First-principles data

[r²SCAN+rVV10] KNaSn₂Sb₂ (potassium sodium tin antimonide) (space group P3m1): ΔEf = -0.37 eV per atom
[r²SCAN+U+rVV10] NiSb₃O₆ (space group P4₂): ΔEf = -1.40 eV per atom